Calculated properties

| compound | symmetry | functional | result |
|---|---|---|---|
| W2ReS4Se2 | Cm | r2SCAN+D3(BJ) | cell volume V 336.7 Å³; number of formula units Z 2 |
| tetragonal Ba₈Hf₆O₁₉ | P4/mmm, no. 123 | r2SCAN | unit cell volume (Z = 1) 533.9 Å³ |
| hexagonal CoMnSc₁₂Te₄ | P6̄2m, no. 189 | PBEsol | cell volume V 376.9 Å³; number of formula units Z 1 |
| cubic Al₃BP₄ | P4̄3m, no. 215 | PET-OMAD-S (machine-learned potential) | conventional cell volume 143.9 Å³; number of formula units Z 1 |
| Sr2Au3Ga4Sb | P-4m2 | r2SCAN | unit cell volume 223.2 Å³; number of atoms in the cell 10 |
| trigonal Cu₃TaTi₂ | P3m1, no. 156 | PET-OMat-S (machine-learned potential) | volume of the conventional unit cell 89.57 Å³; number of formula units Z 1 |
| ScInGa2N4 | P3m1 | r2SCAN | unit-cell volume 105.4 Å³; number of formula units Z 1 |
| orthorhombic Nb₄Ta₅ | Fmmm, no. 69 | r2SCAN+D3(BJ) | volume of the conventional unit cell (Z = 4) 639.6 Å³ |
| orthorhombic CoIrLaZr₂ | Cmcm, no. 63 | HSE06 | unit cell volume (20 atoms) 425.0 Å³ |
| orthorhombic Ba₂Cu₂N₂Ni | Cmce, no. 64 | r2SCAN | cell volume V (28 atoms) 557.5 Å³ |
| hexagonal Ni₂Te | P6₃/mmc, no. 194 | PBEsol | cell volume (Z = 2) 90.64 Å³ |
| BaAgZn2 | R-3m | r2SCAN+SOC | volume of the conventional unit cell (hexagonal axes, Z = 3) 307.6 Å³ |
| In5P3Sb2 | I-4m2 | r2SCAN+D4 | unit cell volume 579.3 Å³; number of formula units Z 2 |
| delafossite CuO₂Y | R3̄m, no. 166 | MACE-MPA-0 (machine-learned potential) | unit cell volume (hexagonal axes, Z = 3) 191.0 Å³; volume per atom 15.91 Å³ |
| hexagonal MoSe | P6₃/m, no. 176 | r2SCAN+rVV10 | cell volume 273.0 Å³; number of atoms in the cell 12; volume per atom 22.75 Å³ |
| pyrochlore yttrium dititanate | - | r2SCAN | cell volume V (Z = 8) 1029 Å³; volume per atom 11.69 Å³ |
| hexagonal tantalum carbide | P6₃/mmc, no. 194 | r2SCAN | unit cell volume 135.4 Å³; number of formula units Z 6 |
| InGaPSb | Cm | PET-OMat-S (machine-learned potential) | unit cell volume (24 atoms) 672.6 Å³; volume per atom 28.02 Å³ |
| L12 TaIr3 | Pm-3m | PET-OMat-S (machine-learned potential) | volume of the conventional unit cell 60.43 Å³; number of formula units Z 1 |
| orthorhombic BeSe₂Zn | Pmc2₁, no. 26 | r2SCAN+SOC | unit cell volume 158.8 Å³; number of atoms in the cell 8 |
| triclinic Ba₆Cu₁₁F₃₄ | P1̄, no. 2 | r2SCAN+U | unit cell volume 689.0 Å³; number of atoms in the cell 51 |
| L12-ordered CoPt₃ | - | LAK | unit cell volume 60.96 Å³; number of atoms in the cell 4; volume per atom 15.24 Å³ |
| cubic B₃N₆NaSr₄ | Im3̄m, no. 229 | PBEsol | volume of the conventional unit cell 421.4 Å³; number of atoms in the cell 28; volume per atom 15.05 Å³ |
| trigonal GaInSe₂ | P3m1, no. 156 | rev-vdW-DF2 | unit cell volume 128.8 Å³; number of formula units Z 1 |